Computed values

Crystal; Space group; Method; Remark; Result
NaCa2PuBr8; P2/m; r2SCAN+rVV10; -; saturation magnetization 0.15 T
Mn1 N1 Ni2 Zn1; P4/mmm; DFT (r2SCAN); -; "imaginary part of the interband dielectric function at 0.5 eV 46; imaginary part of the interband dielectric function at 0.75 eV 27; imaginary part of the interband dielectric function at 1 eV 19; imaginary part of the interband dielectric function at 1.25 eV 18; imaginary part of the interband dielectric function at 1.5 eV 18; imaginary part of the interband dielectric function at 2 eV 13"
B1 Pr1 Pt3; P4mm; DFT (r2SCAN); -; "first-neighbor distance r(Pt–B) 2.10 angstrom; first-neighbor distance r(Pr–Pt) 2.91 angstrom"
melt-quenched amorphous Hf0.76Al0.24O1.88; -; r2SCAN+rVV10; "a learned potential made the glass; this method failed its lab check; its conductivities tend to be low"; Allen-Feldman thermal conductivity at 600 K 0.998 W/m-K